First-principles data

Compound	Space group	Case	Method	Remark	Result
Na2NiFeF7 weberite	-	-	r2SCAN+U	-	dNN(Fe–F) 1.93 angstrom; dNN(Ni–F) 1.96 angstrom; dNN(Na–F) 2.21 angstrom
La4Co3RuSi4	P-4m2, no. 115	-	DFT-r2SCAN	-	d(log moment)/d(log volume) 0.55
CrPt7	Fm-3m, no. 225	substitutional iron impurity at the platinum site (next to 12 Pt), Fe doping level: 3.57%	PBEsol+DMFT	-	largest lasting magnetic moment of any d shell in the paramagnetic regime 3.837 μ_B; largest instantaneous d-shell magnetic moment 4.011 μ_B
GeSiO4	I-4, no. 82	-	DFT-r2SCAN	without LO-TO splitting	top zone-centre optical mode 1031 cm⁻¹
YSc2Au	Immm, no. 71	-	DFT-r2SCAN	-	Drude plasma energy ħΩ_p 3.47 eV; Fermi-surface rms average of vF 3.71 ×10⁵ m/s; ρλ 16.5 ×10⁻¹⁶ Ω m²; plasma frequency along the direction where it is lowest 2.93 eV; maximum plasma frequency 4.12 eV; product of resistivity and electron mean free path along the most favourable axis 13.9 ×10⁻¹⁶ Ω m²
ScW2Mn9	C2, no. 5	-	DFT-r2SCAN	-	DOS(EF) (with SOC) 0.72 per eV per atom; cohesive energy Ec including the spin-orbit interaction 3.90 eV per atom
CdI2-type SiS2	P-3m1, no. 164	-	r2SCAN and r2SCAN+rVV10	-	static εr 10.7
Rb2ZnH4(001) surface	Pnma, no. 62	top layer Rb, then 2 H	DFT-r2SCAN	-	scalar surface stress ½ Tr f (positive if tensile) 0.1 N/m
La2MgPtO6	R-3	at 300 K	DFT-r2SCAN	-	50% quantile of the κL-weighted phonon frequency distribution 90 cm⁻¹; 90% quantile of the κL-weighted phonon frequency distribution 481 cm⁻¹
Sr2Pt6BP	R-3m	-	DFT-r2SCAN	-	absolute value of the nuclear quadrupole coupling constant of boron 0.194 MHz; highest B NQR frequency 0.097 MHz; electric field gradient (EFG) Vzz at phosphorus nuclei -2.78 ×10²¹ V/m²; quadrupole asymmetry parameter for phosphorus 0.00
TaRu5Ga4	P4/mmm	-	DFT-r2SCAN	-	electronic density of states at the Fermi level N(EF) 0.55 per eV per atom
Pb2ZrTiO6(110) surface	I4mm, no. 107	top layer Pb2O2, then ZrTiO4, from the bulk band edges	DFT-HSE06	-	VBM depth below vacuum 5.41 eV
NbMo	Pm-3m, no. 221	-	RPA@r2SCAN	-	ΔHf -0.12 eV per atom
Ag2In8Ga	C2/m, no. 12	-	DFT-r2SCAN	-	average net Bader charge per Ag atom -0.36 e; average net Bader charge per In atom 0.13 e; average net Bader charge per Ga atom -0.30 e
Y3Mg2Au3Zn	Amm2, no. 38	-	DFT-r2SCAN	metallic, and in good metals electrons carry most of the heat	K/μ 3.08; longitudinal wave velocity 3.78 km/s; shear sound velocity 1.80 km/s; average sound velocity 2.02 km/s; characteristic Debye temperature Θ 215 K; κ_min 0.52 W/(m K)
SiTe	Cmc2_1, no. 36	T = 600 K	r2SCAN+rVV10	-	lattice thermal conductivity 4.3 W/(m K); isotopically pure κph 4.3 W/(m K); κL at 100 nm grain size 3.4 W/(m K); lattice thermal diffusivity 3.0 mm²/s; heat capacity at constant volume (Cv) 1.40 MJ/(m³ K); anharmonic phonon linewidth as a percentage of phonon frequency (weighted by heat capacity) 1.8
scheelite-type YVO4	-	substitutional copper impurity at the vanadium site, 1-in-4 replacement	DFT-r2SCAN	-	lattice parameter a 5.059 angstrom; cell length c 11.24 angstrom; average nearest-neighbor distance at the 4-coordinate dopant site 1.832 angstrom; volumetric strain based on volume per atom 1.314 %
LiAlMo2O8	P-1, no. 2	holes	HSE06 with spin–orbit coupling	The holes are so heavy that they may hop rather than move in bands, which the calculation assumes	thermoelectric power at 900 K and a carrier density of 1e+18 cm⁻³ 882 μV K⁻¹; thermoelectric power at 900 K and a carrier density of 1e+19 cm⁻³ 683 μV K⁻¹; thermoelectric power at 900 K and a carrier density of 1e+20 cm⁻³ 485 μV K⁻¹; thermoelectric power at 900 K and a carrier density of 1e+21 cm⁻³ 286 μV K⁻¹
Rh2Al9	P2_1/c, no. 14	T = 600 K	DFT-r2SCAN	-	cubic force at classical thermal amplitudes (% of harmonic) 24; four-phonon share of heat-carrying phonon scattering in per cent 18; coherence contribution to lattice thermal conductivity in percent 34
Sm2CoScO6	P2_1/c, no. 14	oxygen vacancy, 4e site, x = 0.33, y = 0.03, z = 0.24, in the growth limit that most favours the defect	r2SCAN with HSE06 band edges	further charges may be stable	E_form at the VBM (q = +1) 0.34 eV; E_form at the VBM (q = 0) 3.16 eV
Al2SnCl8	C2/c, no. 15	-	r2SCAN+rVV10	-	cell volume per atom 27.7 Å^3/atom
Na3RhTi2S6	C2/m	-	r2SCAN shifted to the HSE06 gap	-	calculated absorption edge offset above Eg 0.03 eV; direct optical absorption onset E_onset at 10 μm⁻¹ 1.15 eV; ideal solar cell efficiency η (thickness L = 0.5 μm, direct absorption) 29.4 %
Sn8O5(PO4)2	C2/m, no. 12	-	DFT-r2SCAN	-	dNN(P–O) 1.54 angstrom; dNN(Sn–O) 2.10 angstrom
GdGaO3(100) deposited on Ho2O3(110)	-	-	r2SCAN+rVV10 with HSE06 band edges	4f levels left out	band offset VBM(GdGaO3) − VBM(Ho2O3) -0.77 eV; band offset CBM(GdGaO3) − CBM(Ho2O3) -0.48 eV